{"formula": "MoTe2O7(001)", "sg": "P21/c", "xc": "r²SCAN", "surface ionization energy [eV]": 7.59}
{"formula": "cubic SrF2(111)", "sg": "Fm-3m", "xc": "r²SCAN", "surface ionization energy [eV]": 8.10, "experiment": "SrF2 (Fm-3m): surface ionisation energy 10.96 eV (printed as work function, counted from valence band top)"}
{"formula": "LuV2O6", "sg": "P-1", "case": "(011) surface, ending in O over O, O and V, from the bulk band edges", "xc": "r2SCAN+U", "surface ionization energy [eV]": 6.12}
{"formula": "MnTlAs3S6(10-10)", "sg": "P31c", "case": "top layer a half-occupied layer of S, then S, As, Tl, As, S, 2 S, As, S, 2 Mn, S, As, 2 S, S, As, Tl, As, S, 2 S and S, from the bulk band edges", "xc": "HSE06", "surface ionization energy [eV]": 5.98}
{"formula": "SrTe2(112)", "sg": "I4/mcm", "xc": "r²SCAN", "surface ionization energy [eV]": 4.11}
{"formula": "InMg2AgSe4(110)", "sg": "Cm", "case": "top layer Se, then Mg, from the bulk band edges", "xc": "HSE06", "surface ionization energy [eV]": 5.41}
{"formula": "ZnBeSe2(110)", "sg": "Pmn21", "case": "10.2 Å film", "xc": "PBEsol", "surface ionization energy [eV]": 5.45}
{"formula": "AlAgSe2(101)", "sg": "P42/m", "case": "17.2 Å film", "xc": "HSE06", "surface ionization energy [eV]": 6.52}
{"formula": "juangodoyite Na2Cu(CO3)2", "sg": "P21/c", "case": "(001) surface, ending in NaO over CO, from the bulk band edges", "xc": "r²SCAN", "surface ionization energy [eV]": 5.89}
{"formula": "Au2ZnF8(011)", "sg": "P21/c", "case": "top layer F, then F, Au, F and F, from the bulk band edges", "xc": "r²SCAN", "surface ionization energy [eV]": 9.58}
{"formula": "CuP15(011)", "sg": "P21/c", "xc": "r²SCAN", "surface ionization energy [eV]": 5.47}
{"formula": "SnSSe", "sg": "P2/m", "case": "nanosheet, 1 layer", "xc": "r2SCAN+D3(BJ)", "surface ionization energy [eV]": 6.49}